First-principles data

compound & symmetry & case & method & remark & result \\
\hline
cubic K$_4$SrC$_3$N$_6$ & Im$\bar{3}$m & - & r²SCAN shifted to the HSE06 gap & - & static index of refraction (electronic only) 1.77; ε$_{inf}$ 3.12; refractive index at a wavelength of 589 nm 1.81; Abbe number V$_d$ 27; energy at which direct absorption first reaches 1 per micrometre 5.36 eV; calculated energy difference ΔE (absorption onset minus band gap) 0.61 eV \\
monoclinic ULiNa$_2$S$_4$ & P2/m & - & DFT-r2SCAN & - & formation energy from the elements -1.58 eV per atom \\
orthorhombic Cu$_5$PtSc$_6$(010) surface & Cmmm & film 6.8 angstroms in thickness & DFT-PBEsol & - & density of states within about 0.2 eV of the Fermi energy 0.914 states/eV per atom \\
orthorhombic TlLiS$_2$ & Pna2$_1$ & - & DFT-r2SCAN & - & nearest-neighbour bond length d(Li–S) 2.44 Å; nearest-neighbour bond length d(Tl–S) 2.54 Å \\
hexagonal NaIO$_3$ & P6$_3$ & - & DFT-HSE06 & - & calculated smallest valence-to-conduction band gap at the same k-point 5.630 eV \\
monoclinic ordered Hg$_{0.5}$Zn$_{0.5}$Te & Cm & - & r²SCAN+rVV10 & - & band gap pressure coefficient 72.2 meV/GPa; calculated volume deformation potential of the band gap a$_V$ -3.43 eV; calculated hydrostatic deformation potential of the lowest direct gap (dE/d ln V) -3.43 eV; bulk modulus 47.5 GPa \\
rhombohedral ordered Rb$_{0.5}$Na$_{0.5}$Br & R$\bar{3}$m & - & r²SCAN+rVV10 & - & formation energy from the elements -1.86 eV per atom \\
monoclinic Ga$_3$Y$_2$Si$_2$ & C2/m & - & DFT-r2SCAN & - & elastic tensor component C$_{11}$ 176 GPa; elastic tensor component C$_{12}$ 46.3 GPa; elastic tensor component C$_{13}$ 30.7 GPa; elastic tensor component C$_{22}$ 150 GPa; elastic tensor component C$_{23}$ 60.1 GPa; elastic tensor component C$_{33}$ 141 GPa \\
FeB-type HfSi & Pnma & - & r²SCAN + spin-orbit coupling & The undoped crystal's own electrons and holes change the coefficient by 10 μV/K or more up to 10²¹ per cm³ at 300 K, up to 10²¹ at 600 K and up to 10²¹ at 900 K, and the second set's often at heavier doping and lower temperature too. Those values, of which some even have their sign reversed, hang on the overlap, and on giving electrons and holes the same relaxation time. HSE06 gives these bands no gap & a-axis electrical conductivity per relaxation time σ/τ of the undoped material at 300 K 120 ×10¹⁸ per Ω m s; a-axis electrical conductivity per relaxation time σ/τ of the undoped material at 600 K 120 ×10¹⁸ per Ω m s; a-axis electrical conductivity per relaxation time σ/τ of the undoped material at 900 K 130 ×10¹⁸ per Ω m s; relaxation-time-normalized electrical conductivity of the undoped crystal parallel to the b axis at 300 K 130 ×10¹⁸ per Ω m s; relaxation-time-normalized electrical conductivity of the undoped crystal parallel to the b axis at 600 K 140 ×10¹⁸ per Ω m s; relaxation-time-normalized electrical conductivity of the undoped crystal parallel to the b axis at 900 K 150 ×10¹⁸ per Ω m s \\
hexagonal AlInO$_3$ & P6$_3$/mmc & - & derived from the RPA on the volume (on r²SCAN's orbitals) & - & density (RPA) 5.77 g/cm^3 \\
AuPS4 & P-1 & - & r²SCAN + spin-orbit coupling & The undoped crystal's own electrons and holes change the coefficient by 10 μV/K or more up to 10¹⁸ per cm³ at 900 K, and the second set's often at heavier doping and lower temperature too. Those values hang on the gap, and on giving electrons and holes the same relaxation time. r2SCAN usually makes a gap too narrow. HSE06 gives these bands a gap of 1.90 eV & intrinsic Seebeck coefficient along the direction of highest electrical conductivity at 600 K -402 μV/K; intrinsic Seebeck coefficient along the direction of highest electrical conductivity at 900 K -209 μV/K; S (undoped, second-best conducting axis, 600 K) -139 μV/K; S (undoped, second-best conducting axis, 900 K) -54 μV/K; S (undoped, third-best conducting axis, 600 K) 746 μV/K; S (undoped, third-best conducting axis, 900 K) 535 μV/K \\
monoclinic ordered SrSe$_{0.2}$S$_{0.8}$ & C2/m & substitutional N on the S site (N$_{S}$), 4i site, fractional coordinates 0.2, 0, 0.3, growth regime where this defect forms most readily & r²SCAN+rVV10 with HSE06 band edges & further charges may be stable & E$_{form}$ at the VBM (q = +2) 0.25 eV; E$_{form}$ at the VBM (q = +1) 0.88 eV; E$_{form}$ at the VBM (q = 0) 1.43 eV; E$_{form}$ at the VBM (q = -1) 3.08 eV \\
rhombohedral TaBiCa$_2$O$_6$ & R$\bar{3}$ & neutral vacancy on the Ca sublattice (V$_{Ca}$), periodic cell with 30 atoms & DD-r²SCANH & doubtful & calculated largest eigenvalue gap in the neighborhood of the Fermi level 2.261 eV \\
orthorhombic CdSr$_2$Sb$_2$(100) surface & Cmc2$_1$ & film 9.5 angstroms in thickness & DFT-HSE06 & - & E$_{surf}$ 0.72 J/m2 \\
monoclinic GaCaSrGeN & P2$_1$/m & - & DFT-r2SCAN & - & ⟨ω$_{ph}$⟩ 204 cm⁻¹; Debye characteristic temperature from the first moment of the phonon spectrum 391 K; maximum phonon gap width Δω$_{max}$ 263 cm⁻¹; zero-point energy (ZPE) 37.9 meV/atom; isochoric specific heat capacity (298 K) 0.397 J/(g K) \\
monoclinic Al$_4$SrO$_7$ & C2/c & O self-interstitial (O$_{i}$), growth conditions giving the lowest defect formation energy & r²SCAN with HSE06 band edges & further charges may be stable & defect formation energy E^f for a mid-gap Fermi level 1.84 eV \\
tetragonal Ir$_9$NiV$_2$ & P4/mmm & - & DFT-r2SCAN & metallic, and in good metals electrons carry most of the heat & K/μ 1.68; longitudinal sound velocity v$_L$ 5.61 km s⁻¹; S-wave velocity V$_S$ 3.23 km s⁻¹; mean sound velocity v$_m$ 3.59 km s⁻¹; θ$_D$ 446 K; minimal lattice thermal conductivity (k$_{min}$) 1.2 W m-1 K-1 \\
MoP & P-6m2 & +2.25% shear strain between [11-20] and [1-100] & vdW-DF-C09 & - & density of states within about 0.2 eV of the Fermi energy 0.391 states/eV per atom; ⟨v$_F$⟩ 6.205 10⁵ m/s; direction-averaged ω$_p$ 5.471 eV; ⟨ρλ⟩ (orientational average) 11.24 10⁻¹⁶ Ω m²; elastic strain energy 2.466 meV/atom; τ$_{shear}$ 2.444 GPa \\
orthorhombic SnCa$_2$Ba & Cmcm & - & MACE-MPA-0 (machine-learned potential) & doubtful: it relaxed to a cell whose proportions differ from the given one's by over 8% & bulk modulus B$_0$ 24 GPa \\
NiCuZn & Imm2 & - & DFT-r2SCAN & - & ρ × λ (worst axis) 10.2 ×10⁻¹⁶ Ω m² \\
chalcopyrite ZnSnSb$_2$(101)/chalcopyrite AgAlTe$_2$(101) stack, fit 2 & - & - & r²SCAN+rVV10 & - & ideal work of separation 0.69 J/m2; shortest interatomic distance across the interface 2.55 Å \\
amorphous Ni$_{60}$Nb$_{31}$Mo$_9$ & - & - & DFT-r2SCAN & a learned potential made the glass; not converged & thermopower S at T = 300 K 1.9 μV/K \\
tetragonal Ni$_2$NbTiSi$_4$ & P4mm & - & r²SCAN + spin-orbit coupling & - & spin-only saturation magnetization μ₀M_s 0.15 T \\
tetragonal PtRu$_2$Nb & P4/mmm & - & DFT-r2SCAN & - & imaginary part of the dielectric constant due to interband transitions at 3 eV 31; imaginary part of the dielectric constant due to interband transitions at 5 eV 9.1 \\